First-principles data

formula  symmetry  method  result
TlCdO$_5$P  C2/c  DFT-r2SCAN  electron effective mass along the c axis 0.33 mₑ; effective mass of electrons along the crystallographic b axis 0.33 mₑ; m$_e$* (⊥ bc) 0.42 mₑ
Hg$_3$Rb$_2$Te$_4$  Pbcn  r²SCAN+rVV10  electron effective mass along the c axis 0.15 mₑ; effective mass of electrons along the crystallographic b axis 0.19 mₑ; electron effective mass m$_e$* along the a direction 0.29 mₑ
La2CuGaS5  Cmc21  DFT-r2SCAN  electron effective mass m$_e$* along the a direction 0.31 mₑ; electron effective mass along the c axis 1.4 mₑ; effective mass of electrons along the crystallographic b axis 36 mₑ
VSn$_2$TlBr$_8$  P$\bar{1}$  r²SCAN+U+rVV10  electron effective mass at 2° from the b axis 1.9 mₑ; electron effective mass m$_e$* at 5° from c 20 mₑ
ScKCs$_2$As$_2$  Ibam  r²SCAN+rVV10  electron effective mass along the c axis 0.31 mₑ; electron effective mass m$_e$* along the a direction 0.64 mₑ; effective mass of electrons along the crystallographic b axis 1.1 mₑ
MoSr$_3$N$_4$  Pmn2$_1$  DFT-r2SCAN  effective mass of electrons along the crystallographic b axis 1.2 mₑ; electron effective mass m$_e$* along the a direction 1.7 mₑ; electron effective mass along the c axis 1.7 mₑ
Cu$_2$PbBaF$_8$  I422  DFT-r2SCAN  ab-plane effective electron mass 32 mₑ
LiBaHf2F11  I4/m  DFT-r2SCAN  ab-plane effective electron mass 8.0 mₑ; electron effective mass along the c axis 21 mₑ
VO$_3$H$_2$  C2/c  r²SCAN+U+rVV10  effective mass of electrons along the crystallographic b axis 0.70 mₑ; electron effective mass m$_e$* at 7° from c 1.7 mₑ; conduction-band effective mass 7° off the bc-plane normal 4.4 mₑ
VO$_2$  P$\bar{1}$  r²SCAN+U  m$_e$* at 7° from the ab-plane normal 2.4 mₑ; electron effective mass at 19° from [110] 12 mₑ; electron effective mass at 14° from [1$\bar{1}$0] 18 mₑ
Cs2FeCuH6  P-3m1  DFT-r2SCAN  ab-plane effective electron mass 4.2 mₑ; electron effective mass along the c axis 1.5 mₑ
KBaCrCl6  P-31c  r²SCAN+U+rVV10  ab-plane effective electron mass 14 mₑ; electron effective mass along the c axis 10 mₑ
HfRb$_2$Sb$_2$O$_6$  C2/m  r²SCAN+rVV10  effective mass of electrons along the crystallographic b axis 0.93 mₑ; electron effective mass m$_e$* at 21° from c 1.1 mₑ; electron effective mass at 13° from [101] 1.6 mₑ
PuLi$_2$Cs$_3$Br$_9$  P$\bar{3}$m1  r²SCAN+rVV10  electron effective mass along the c axis 14 mₑ
RbKGeSe2S  C2/m  r²SCAN+rVV10  effective mass of electrons along the crystallographic b axis 0.62 mₑ; m$_e$* at 16° from the ab-plane normal 0.72 mₑ; electron mass 16° off the a-axis 2.2 mₑ
C$_{14}$H$_9$CuNO$_5$  P2$_1$  r²SCAN+rVV10  effective mass of electrons along the crystallographic b axis 13 mₑ
BaSCl  Immm  r²SCAN+rVV10  effective mass of electrons along the crystallographic b axis 0.24 mₑ; electron effective mass m$_e$* along the a direction 3.7 mₑ
AgAcOSe  P4/nmm  DFT-r2SCAN  ab-plane effective electron mass 0.23 mₑ; electron effective mass along the c axis 0.29 mₑ
AuAgSe  Cmcm  DFT-r2SCAN  electron effective mass m$_e$* along the a direction 0.27 mₑ; electron effective mass along the c axis 0.31 mₑ; effective mass of electrons along the crystallographic b axis 0.33 mₑ
Sr$_3$N$_2$  C2/m  DFT-r2SCAN  electron effective mass m$_e$* along the a direction 0.25 mₑ; effective mass of electrons along the crystallographic b axis 0.28 mₑ; effective mass of electrons along the ab-plane normal 0.30 mₑ
zircon-type VTmO$_4$  -  DFT-r2SCAN  ab-plane effective electron mass 1.4 mₑ; electron effective mass along the c axis 1.0 mₑ
ZnTiSiO5  Cc  DFT-r2SCAN  electron mass 6° off the a-axis 2.2 mₑ; effective mass of electrons along the crystallographic b axis 2.8 mₑ; m$_e$* at 6° from the ab-plane normal 3.2 mₑ
Na2BeSiS4  I-4  DFT-r2SCAN  ab-plane effective electron mass 0.84 mₑ; electron effective mass along the c axis 0.49 mₑ
Ca$_3$BCNBr$_2$  Pnma  DFT-r2SCAN  effective mass of electrons along the crystallographic b axis 0.60 mₑ; electron effective mass m$_e$* along the a direction 0.99 mₑ; electron effective mass along the c axis 1.6 mₑ